Simulation summary

[MACE-MPA-0 (machine-learned potential)] LiOsF6 (P312, no. 149): elastic modulus C11 = 37.19 GPa, elastic modulus C12 = 13.56 GPa, elastic modulus C13 = 7.39 GPa, elastic modulus C33 = 45.88 GPa, elastic modulus C44 = -1.06 GPa
[HSE] Ga2GeO5 (Cmcm), Al on Ge's site (remark: further charges may be stable): (+/-) transition level above the valence band = 1.33 eV, (+/-) transition level below the conduction band = 3.22 eV